InB3N4 (P-43m), +1.5% biaxial strain in the (001) plane, other dimensions held | GW (G0W0@PBE) | theoretical VBM–CBM gap 4.35 eV